DFT results

## bixbyite diindium trioxide, interstitial N diffusion, triply positive
HSE06 results
remark: this method missed its lab check
E_mig for diffusion in three dimensions: 1.01 eV

## CaSn2O3 (Pnma), Sn 3d core level, reference: white tin, in space group 141
r2SCAN results
binding energy relative to the valence band maximum: 485.21 eV
BE shift: 0.31 eV
initial-state component of the XPS chemical shift: -1.16 eV
screening contribution to the core-level shift: 1.47 eV

## inverse spinel dizinc stannate (P4122, No. 91)
HSE06 results
computed smallest direct gap: 3.26 eV
computed band gap with SOC: 3.26 eV
computed minimum direct band gap with spin-orbit coupling: 3.26 eV

## hexagonal Ca3Co(CN)3 (P63/m, No. 176)
HSE06 results
computed energy gap: 1.68 eV